Simulation summary

crystal  space group  theory  result
Pt4B  R-3m, no. 166  r²SCAN  volume of the unit cell (hexagonal axes) 423.9 Å³; number of atoms in the cell 30
Sn3Ge3Se2Te4  Cm, no. 8  r2SCAN+rVV10  volume of the unit cell (Z = 2) 677.1 Å³; volume per atom 28.21 Å³
gamma′-Ni3Ga  -  GGA-PBE  volume of the unit cell (4 atoms) 46.12 Å³
chalcopyrite AgInSe2  I-42d  GGA-PBEsol  volume of the unit cell 436.5 Å³; number of formula units Z 4
Bi2S5  P2_1, no. 4  r2SCAN+rVV10  volume of the unit cell (Z = 8) 1443 Å³
Ag3Pt  Pm-3m, no. 221  SevenNet-l3i5 (machine-learned potential)  volume of the unit cell (Z = 1) 69.07 Å³; volume per atom 17.27 Å³
Fe2PtNi5  Pbam, no. 55  GGA-PBEsol  volume of the unit cell 180.7 Å³; number of formula units Z 2; volume per atom 11.29 Å³
Sn3Ge3SeSTe4  Cm  GGA-PBEsol  volume of the unit cell 642.4 Å³; number of formula units Z 2
Ag2GeS3  Cmc21  MACE-MPA-0+D3(BJ) (machine-learned potential)  volume of the unit cell (24 atoms) 527.9 Å³; volume per atom 22.00 Å³
Pa2O4S  R-3m, no. 166  r²SCAN  volume of the unit cell (hexagonal axes, Z = 3) 288.1 Å³
BaMgAlI7  P1, no. 1  r2SCAN+rVV10  volume of the unit cell 438.5 Å³; number of atoms in the cell 10
Ag2Al6AsP3Te4  Fmm2, no. 42  PET-OMat-S (machine-learned potential)  volume of the unit cell (64 atoms) 1667 Å³; volume per atom 26.05 Å³
Zn2Ge2PAs3  C2, no. 5  PBEsol+D3(BJ)  volume of the unit cell 337.4 Å³; number of atoms in the cell 16
Ge2Te5  C2/m, no. 12  GGA-PBEsol  volume of the unit cell (Z = 2) 415.1 Å³; volume per atom 29.65 Å³
AlBAs2  P-6m2  vdW-DF-cx  volume of the unit cell (Z = 1) 103.8 Å³
V4CrMo3  Fmmm  r²SCAN  volume of the unit cell 443.8 Å³; number of atoms in the cell 32
CaLaPdAg  Pm  optB88-vdW  volume of the unit cell (Z = 1) 102.6 Å³
HgZnS2  P6_3mc, no. 186  PBE+D3(BJ)  volume of the unit cell 356.1 Å³; number of atoms in the cell 16; volume per atom 22.26 Å³
chalcopyrite CdGeP2  -  GGA-PBE  volume of the unit cell 369.4 Å³; number of atoms in the cell 16
Hg2SnS2Te  P3m1  r²SCAN  volume of the unit cell 145.8 Å³; number of formula units Z 1
GeHf2N4  P2_1/m, no. 11  DFT-LDA  volume of the unit cell (Z = 2) 199.2 Å³
NaAlCr2O8  C2/m, no. 12  GGA-PBEsol  volume of the unit cell 311.1 Å³; number of formula units Z 2
HfGeTe  P4/nmm, no. 129  r2SCAN+D4  volume of the unit cell (Z = 2) 139.3 Å³
P3Se2S2  C2/m, no. 12  GGA-PBEsol  volume of the unit cell 291.7 Å³; number of formula units Z 2; volume per atom 20.84 Å³